Simulation summary

Task: estimate the r²SCAN with HSE06 band edges result for O_Sb in half-Heusler RuNbSb in F4̄3m, cubic (in the growth that favours it most).
Answer: ΔH_f (E_F = E_VBM + E_g/2) 5.79 eV